At the r²SCAN+U level, Ni2(SeO3)Cl2 (Pnma, No. 62) shows a shear modulus μ of 38 GPa and a Young's modulus E of 96 GPa.
According to DFT-r2SCAN, Ta3VN4 (P-6m2) has a shear modulus μ of 252 GPa and a Young's modulus E of 608 GPa.
At the r²SCAN+U+rVV10 level, A-site-ordered perovskite NdCu3Fe4O12 shows a shear modulus μ of 105 GPa and a Young's modulus E of 270 GPa.
At the DFT-r2SCAN level, Ho2CoGe2 (C2/m, No. 12) shows a shear modulus μ of 62.5 GPa, a Young's modulus E of 155 GPa, a transverse contraction ratio of 0.24, a density of 9.17 g cm⁻³, a bulk modulus −V(∂P/∂V) of 98.7 GPa and an elastic anisotropy (universal index) of 0.10.
According to DFT-r2SCAN, Sc5CuIn4 (P4/mmm) has a shear modulus μ of 39.5 GPa, a Young's modulus E of 101 GPa, a transverse contraction ratio of 0.28, a density of 5.83 g cm⁻³, a bulk modulus −V(∂P/∂V) of 75.5 GPa and an elastic anisotropy (universal index) of 1.3.
At the r²SCAN+D4 level, Nd(C4H10O4)Cl3·6H2O (P-1) shows a shear modulus μ of 11 GPa and a Young's modulus E of 29 GPa.
At the DFT-r2SCAN level, K2ZnGe2O6 (C2221, No. 20) shows a shear modulus μ of 23.3 GPa, a Young's modulus E of 60.4 GPa, a transverse contraction ratio of 0.29, a density of 3.78 g cm⁻³, a bulk modulus −V(∂P/∂V) of 45.8 GPa and an elastic anisotropy (universal index) of 0.86.
At the DFT-r2SCAN level, Fe2Pt9Au (P4/mmm, No. 123) shows a shear modulus μ of 73.0 GPa, a Young's modulus E of 199 GPa, a transverse contraction ratio of 0.36, a density of 19 g cm⁻³, a bulk modulus −V(∂P/∂V) of 241 GPa and an elastic anisotropy (universal index) of 0.38.
At the DFT-r2SCAN level, MgHgSi2P4 (I-4) shows a shear modulus μ of 41 GPa and a Young's modulus E of 106 GPa.
According to DFT-r2SCAN, Fe2Ni8Pd (C2/m) has a shear modulus μ of 88.7 GPa, a Young's modulus E of 233 GPa, a transverse contraction ratio of 0.31, a density of 9.25 g cm⁻³, a bulk modulus −V(∂P/∂V) of 205 GPa and an elastic anisotropy (universal index) of 0.99.
At the DFT-r2SCAN level, alpha-Li4Zn(PO4)2 shows a shear modulus μ of 37.1 GPa, a Young's modulus E of 93.5 GPa, a transverse contraction ratio of 0.26, a density of 2.91 g cm⁻³, a bulk modulus −V(∂P/∂V) of 65.3 GPa and an elastic anisotropy (universal index) of 0.24.
At the r²SCAN+U level, ZnFeCrO4 spinel (Imma, No. 74) shows a shear modulus μ of 76.6 GPa, a Young's modulus E of 203 GPa, a transverse contraction ratio of 0.32, a density of 5.34 g cm⁻³, a bulk modulus −V(∂P/∂V) of 191 GPa and an elastic anisotropy (universal index) of 0.31.